FeSn<sub>4</sub> [P4/mcc] | PET-OMat-S (machine-learned potential) (remark: doubtful: it relaxed to a cell whose proportions differ from the given one's by over 8%) | shear modulus (Hill average): 20.01 GPa | Young's modulus (Hill average): 53.43 GPa | elastic constant C11: 78.46 GPa | elastic constant C12: 30.27 GPa | elastic constant C13: 48.33 GPa | elastic constant C33: 80.78 GPa
Ge<sub>6</sub>SSe<sub>4</sub>Te [P3m1] | PET-OMat-S (machine-learned potential) | shear modulus (Hill average): 19.32 GPa | Young's modulus (Hill average): 48.62 GPa | elastic constant C11: 78.15 GPa | elastic constant C12: 23.87 GPa | elastic constant C13: 24.68 GPa | elastic constant C33: 31.28 GPa
Rh4NiIrAl6 [I4/mmm] | PET-OMat-S (machine-learned potential) | shear modulus (Hill average): 76.10 GPa | Young's modulus (Hill average): 201.2 GPa | elastic constant C11: 310.9 GPa | elastic constant C12: 92.59 GPa | elastic constant C13: 161.9 GPa | elastic constant C33: 239.7 GPa
Mg3Zr3Sc [Cmcm] | PET-MAD-S 1.6 (machine-learned potential) | shear modulus (Hill average): 17.36 GPa | Young's modulus (Hill average): 46.80 GPa | highest zone-centre vibration of the computed cell: 240.9 cm⁻¹ | Poisson's ratio (Hill average): 0.348 | longitudinal speed of sound in a polycrystal: 4.315 km/s | transverse speed of sound in a polycrystal: 2.085 km/s
CdIn<sub>2</sub>S<sub>4</sub> [I-4] | PET-OMAD-S (machine-learned potential) | shear modulus (Hill average): 16.71 GPa | Young's modulus (Hill average): 42.17 GPa | elastic constant C11: 41.15 GPa | elastic constant C12: 22.02 GPa | elastic constant C13: 23.75 GPa | elastic constant C33: 45.02 GPa
Na<sub>3</sub>Ag<sub>2</sub>AuF<sub>6</sub> [C2/m] | AM05 | shear modulus (Hill average): 9.44 GPa | Young's modulus (Hill average): 26.19 GPa | highest zone-centre vibration of the computed cell: 500.0 cm⁻¹ | energy of mixing from NaAgF2 and NaAuF2 in the C2/m structure: -8.226 meV/atom | Poisson's ratio (Hill average): 0.388 | longitudinal speed of sound in a polycrystal: 3.116 km/s
CaGaAlSe<sub>2</sub>S<sub>2</sub> [P2<sub>1</sub>] | PET-OMat-S (machine-learned potential) | shear modulus (Hill average): 11.37 GPa | Young's modulus (Hill average): 31.59 GPa | highest zone-centre vibration of the computed cell: 428.5 cm⁻¹ | energy of mixing from CaGaAlS4 and CaGaAlSe4 in the Cmcm structure: 6.044 meV/atom | Poisson's ratio (Hill average): 0.389 | longitudinal speed of sound in a polycrystal: 4.301 km/s
Ca<sub>2</sub>IrCuC [P4/mmm] | PET-OMat-S (machine-learned potential) | shear modulus (Hill average): 39.65 GPa | Young's modulus (Hill average): 101.3 GPa | elastic constant C11: 125.7 GPa | elastic constant C12: 12.76 GPa | elastic constant C13: 26.85 GPa | elastic constant C33: 398.2 GPa
Ba<sub>4</sub>SbTe<sub>2</sub>I [Cmme] | PET-OMat-S (machine-learned potential) | shear modulus (Hill average): 13.91 GPa | Young's modulus (Hill average): 35.19 GPa | highest zone-centre vibration of the computed cell: 107.8 cm⁻¹ | energy relative to the I4/mmm order: 14.43 meV/atom | Poisson's ratio (Hill average): 0.265 | longitudinal speed of sound in a polycrystal: 3.000 km/s
Sc<sub>2</sub>ZnAl<sub>3</sub> [Pmm2] | MACE-MPA-0 (machine-learned potential) | shear modulus (Hill average): 67.11 GPa | Young's modulus (Hill average): 156.2 GPa | Poisson's ratio (Hill average): 0.164 | longitudinal speed of sound in a polycrystal: 6.800 km/s | transverse speed of sound in a polycrystal: 4.311 km/s | elastic Debye temperature: 537.6 K
A15 Cr3Pt [Pm-3n] | PET-OMAD-S (machine-learned potential) | shear modulus (Hill average): 74.98 GPa | Young's modulus (Hill average): 205.3 GPa | elastic constant C11: 383.4 GPa | elastic constant C12: 199.5 GPa | elastic constant C44: 65.41 GPa | Poisson's ratio (Hill average): 0.369
Rb<sub>2</sub>AgAuTe<sub>2</sub> [P-6m2] | PET-MAD-S 1.6+D3(BJ) (machine-learned potential) | shear modulus (Hill average): 17.21 GPa | Young's modulus (Hill average): 43.40 GPa | elastic constant C11: 77.29 GPa | elastic constant C12: 36.91 GPa | elastic constant C13: 13.37 GPa | elastic constant C33: 30.74 GPa